Formula & Symmetry & Method & Result \\
\hline
IrO$_9$V$_3$ & C2/c & r2SCAN+U & enthalpy of formation -2.03 eV per atom \\
AgNi$_3$Si$_6$ & R$\bar{3}$m & DFT-r2SCAN & minimum nickel–silicon bond distance d$_{min}$ 2.27 angstrom; minimum nickel–silver bond distance d$_{min}$ 2.58 angstrom \\
CuInPd$_2$Sc$_4$ & R$\bar{3}$m & DFT-r2SCAN & minimum scandium–copper bond distance d$_{min}$ 2.72 angstrom; minimum scandium–palladium bond distance d$_{min}$ 2.82 angstrom; minimum scandium–indium bond distance d$_{min}$ 2.96 angstrom \\
HfV2Fe9 & R-3m & DFT-r2SCAN & mean Bader atomic volume of hafnium 14.2 Å3; mean Bader atomic volume of vanadium 12.1 Å3; mean Bader atomic volume of iron 13.3 Å3 \\